Calculations on Pt2Cu3 in C2/m with MACE-MPA-0 (machine-learned potential) (remark: without LO-TO splitting) yield a highest optical phonon frequency at Γ of 192 1/cm.